First-principles data

- MgHg<sub>12</sub> (Im-3, no. 204): GGA-PBEsol total magnetic moment 0.00 μB/formula unit
- Ba<sub>2</sub>LaIrO<sub>6</sub> (Fm-3m, no. 225): r²SCAN total magnetic moment 2.0 μB/formula unit
- Mn<sub>2</sub>ZrSnO<sub>6</sub> (R3, no. 146): MS2 (remark: not the ground state) total magnetic moment 10.0 μB/formula unit
- CoAl6 (C2/c): r²SCAN total magnetic moment 0.00 μB/formula unit